Calculated properties

formula	symmetry	method	remark	result
cubic perovskite cesium tin chloride	-	optB88-vdW	-	unit cell volume 175.8 Å³; number of formula units Z 1; volume per atom 35.16 Å³
KTlRuF6	I-4m2	DFT (r2SCAN)	-	unit cell volume 300.1 Å³; number of atoms in the cell 18; volume per atom 16.67 Å³
PtMn3	Pm-3m	DFT (PBEsol)	not the ground state	unit cell volume 46.27 Å³; number of atoms in the cell 4
UPb	P4/mmm	PET-OMat-S (machine-learned potential)	doubtful: it relaxed to a cell whose proportions differ from the given one's by over 8%	unit cell volume (2 atoms) 54.55 Å³
BaNiBr6	R-3m	DFT (r2SCAN)	-	unit cell volume (hexagonal axes) 704.9 Å³; number of formula units Z 3
silver bifluoride	I4/mcm	DFT (r2SCAN)	-	cell volume V 176.3 Å³; number of formula units Z 4
yttrium scandate	P3m1	MACE-MPA-0 (machine-learned potential)	-	conventional cell volume (Z = 1) 63.34 Å³
ErAuAg	I4mm	DFT (r2SCAN)	-	unit-cell volume 124.0 Å³; number of atoms in the cell 6
2H-molybdenum ditelluride	P63/mmc	r2SCAN+rVV10	-	unit-cell volume 154.1 Å³; number of atoms in the cell 6; volume per atom 25.68 Å³
Cs2CuO2	Immm	r2SCAN+rVV10	-	volume of the conventional unit cell 192.8 Å³; number of formula units Z 2; volume per atom 19.28 Å³
TaNbW2Se8	Pmm2	GFN1-xTB (tight binding)	-	unit cell volume (12 atoms) 221.4 Å³
Nb5MoPt4	P4/mmm	DFT (PBEsol)	-	unit cell volume (Z = 1) 163.8 Å³
BaSn2	P-3m1	hybrid DFT (HSE06)	-	conventional cell volume (3 atoms) 107.1 Å³
kochkarite (PbBi4Te7)	-	HSE06+D3	-	conventional cell volume 388.8 Å³; number of atoms in the cell 12
cubic GeTe	Fm-3m	DFT (PBEsol)	-	unit-cell volume 204.6 Å³; number of atoms in the cell 8; volume per atom 25.58 Å³
TaWMo2C4	P-6m2	PET-MAD-S 1.6 (machine-learned potential)	-	unit cell volume (8 atoms) 98.08 Å³
CsNb3O6	P63/mcm	DFT (r2SCAN)	-	unit-cell volume 344.6 Å³; number of formula units Z 2; volume per atom 17.23 Å³
GdNi4Ga2Al	R-3m	hybrid DFT (HSE06)	-	unit cell volume (hexagonal axes, Z = 3) 347.8 Å³
Mg3Ni2In4	C2/m	DFT (r2SCAN)	-	unit-cell volume 360.2 Å³; number of atoms in the cell 18; volume per atom 20.01 Å³
TaNi2Se6	C2/m	r2SCAN+rVV10	-	cell volume 368.8 Å³; number of atoms in the cell 18
TlGaSe2	I4/mcm	r2SCAN+rVV10	-	conventional cell volume 413.6 Å³; number of atoms in the cell 16
Zr3Zn2O	P4132	DFT (r2SCAN)	-	conventional cell volume 387.8 Å³; number of atoms in the cell 24
Ba4Pt5P5	Cmcm	DFT (r2SCAN)	-	unit-cell volume (Z = 4) 1239 Å³
Ca3Ni4In4	I-43m	DFT (r2SCAN)	-	cell volume 463.5 Å³; number of formula units Z 2
HfTeH2	R3m	PET-OMAD-S (machine-learned potential)	-	cell volume V (hexagonal axes) 159.1 Å³; number of atoms in the cell 12; volume per atom 13.26 Å³
Fe3Al2Si	P-3m1	DFT (PBEsol)	-	unit cell volume 65.72 Å³; number of formula units Z 1; volume per atom 10.95 Å³
PrLu31O32(O2)16	Cm	DFT (r2SCAN)	-	unit cell volume (Z = 2) 2340 Å³
AgPt7	Fm-3m	PET-OMat-S (machine-learned potential)	-	cell volume V 503.7 Å³; number of atoms in the cell 32
RbCoSbCl6	P312	r2SCAN+U+rVV10	-	cell volume (Z = 1) 273.2 Å³; volume per atom 30.35 Å³
bct Sn	I4/mmm	PW91	-	cell volume (2 atoms) 54.95 Å³; volume per atom 27.47 Å³
LuCuSe2	C2/m	DFT (PBEsol)	-	volume of the unit cell (Z = 4) 341.3 Å³; volume per atom 21.33 Å³
LaPt2ZnAg	F222	DFT (r2SCAN)	-	unit-cell volume 402.6 Å³; number of formula units Z 4; volume per atom 20.13 Å³